r2SCAN+SOC gives Zr2TaGe2 [P4/mbm, #127] a unit cell volume (Z = 2) of 183.6 Å³. DFT-r2SCAN gives Mn3NiSi4 [R3, #146] a unit cell volume (hexagonal axes, Z = 3) of 274.8 Å³ and a volume per atom of 11.45 Å³. DFT-r2SCAN gives PtAl [P4/nmm] a unit cell volume of 59.12 Å³ and a number of formula units Z of 2. DFT-HSE06 predicts that AuCuInGaTe2Se2 [P1, #1] has a unit cell volume of 219.3 Å³ and a number of atoms in the cell of 8.